Calculated properties

We ran r2SCAN on zinc hydroxyphosphate in P-1, #2 and found that its r²SCAN-calculated energy gap at 300 K is 3.28 eV.